{"compound": "intermetallic Rb5InPb8", "space_group": "R-3m, #166", "method": "HSE06 + spin-orbit coupling", "intrinsic a-axis thermopower at 300 K [μV/K]": -219, "intrinsic a-axis thermopower at 600 K [μV/K]": -73, "Seebeck tensor component S_cc at 300 K without doping [μV/K]": -427, "Seebeck tensor component S_cc at 600 K without doping [μV/K]": -190}
{"compound": "BaAgPuSe3 (barium silver plutonium selenide)", "space_group": "Cmcm, #63", "method": "r2SCAN+rVV10", "first-neighbor distance r(Ag–Se) [angstrom]": 2.62, "first-neighbor distance r(Pu–Se) [angstrom]": 2.93, "first-neighbor distance r(Ba–Se) [angstrom]": 3.23}
{"compound": "intermetallic MgIn6Sn2", "space_group": "P-3m1, #164", "method": "r²SCAN", "N(E_F) with SOC [per eV per atom]": 0.33}
{"compound": "Sr3NiRhO6 (strontium nickel rhodium oxide)", "space_group": "R-3c, #167", "system": "neutral vacant nickel site (Va_Ni), Ni-rich limit", "method": "r2SCAN+U", "ΔE_f [eV]": 2.1}